Simulation summary

We ran r2SCAN+rVV10 on R-3m B13C2(01-12) on F-43m ZnS(110) and found that its minimum distance across the interface d_min is 1.92 Å and its interface dipole Δ is -0.0429 eV.
We ran r2SCAN+rVV10 on P63/mmc WSe2(0001) on Fd-3m ZnAl2O4(111) and found that its minimum distance across the interface d_min is 2.38 Å.
We ran r2SCAN+rVV10 on YB2(11-20) on AlF3(11-20), lattice match 4 and found that its minimum distance across the interface d_min is 2.20 Å and its interface dipole Δ is -2.45 eV.
When V(110) on Ca2Pt3O8(0001) is calculated with r2SCAN+rVV10, the minimum distance across the interface d_min is 1.75 Å and the interface dipole Δ is 1.35 eV.
When Pd(111) on Al5C3N(0001) is calculated with r2SCAN+rVV10, the minimum distance across the interface d_min is 2.25 Å and the interface dipole Δ is 1.64 eV.
We ran r2SCAN+rVV10 on TiSi2(111) (Fddd) on hexagonal Si3N4(10-10), lattice match 2 and found that its minimum distance across the interface d_min is 1.73 Å and its interface dipole Δ is -0.492 eV.
When Y5Si3(0001) on AlPO4(0001) is calculated with r2SCAN+rVV10, the minimum distance across the interface d_min is 2.22 Å and the interface dipole Δ is -1.11 eV.
We ran r2SCAN+rVV10 on YZn(110) on AlInAs2(100) [zincblende (110)] and found that its minimum distance across the interface d_min is 2.72 Å and its interface dipole Δ is -0.586 eV.
We ran r2SCAN+rVV10 on CoSi2(111) on CaF2(111) and found that its minimum distance across the interface d_min is 2.07 Å and its interface dipole Δ is 1.92 eV.
When TiN(100) on CsHgF3(100) is calculated with r2SCAN+rVV10, the minimum distance across the interface d_min is 1.77 Å and the interface dipole Δ is -2.72 eV.
We ran r2SCAN+rVV10 on TaSi2(10-10) on SrTiO3(110) and found that its minimum distance across the interface d_min is 1.70 Å and its interface dipole Δ is -0.07 eV.
When Fm-3m VH2(110) on I4/mmm Sr2ZnN2(001) is calculated with r2SCAN+rVV10, the minimum distance across the interface d_min is 1.86 Å and the interface dipole Δ is 3.05 eV.
We ran r2SCAN+rVV10 on cubic TaN(100) on BaAgP(10-10) and found that its minimum distance across the interface d_min is 2.22 Å and its interface dipole Δ is -0.25 eV.
When Nd(0001) on BaMoO4(101) is calculated with r2SCAN+rVV10, the minimum distance across the interface d_min is 2.23 Å and the interface dipole Δ is 1.69 eV.
When BaZnO2(0001) on BaCu2O2(100) is calculated with r2SCAN+rVV10, the minimum distance across the interface d_min is 1.84 Å.
When Al(111) on Al4C3(0001) is calculated with r2SCAN+rVV10, the minimum distance across the interface d_min is 2.11 Å and the interface dipole Δ is 0.686 eV.
When AgLaOS(001) on TiO2(100) (P4_2/mnm) is calculated with r2SCAN+rVV10, the minimum distance across the interface d_min is 2.28 Å.
When Ag3Sn(021) on SnS2(0001) is calculated with r2SCAN+rVV10, the minimum distance across the interface d_min is 2.58 Å and the interface dipole Δ is -0.85 eV.
We ran r2SCAN+rVV10 on HfW2(110) on Bi4Si3O12(110) and found that its minimum distance across the interface d_min is 1.95 Å and its interface dipole Δ is -0.21 eV.
We ran r2SCAN+rVV10 on Nb(110) on Ca2Ga2O5(110) and found that its minimum distance across the interface d_min is 2.12 Å and its interface dipole Δ is 2.02 eV.
We ran r2SCAN+rVV10 on PdCoO2(01-15) on CaS(100) and found that its minimum distance across the interface d_min is 2.38 Å and its interface dipole Δ is 0.679 eV.
We ran r2SCAN+rVV10 on HoAs(100) on CaS(100) and found that its minimum distance across the interface d_min is 2.85 Å and its interface dipole Δ is 0.922 eV.
We ran r2SCAN+rVV10 on Ba2Nb5O9(001) on Sr2Ge(001) and found that its minimum distance across the interface d_min is 2.43 Å and its interface dipole Δ is 0.78 eV.
When Co2MnSi(110) on KTaO3(110) is calculated with r2SCAN+rVV10, the minimum distance across the interface d_min is 1.90 Å and the interface dipole Δ is 0.771 eV.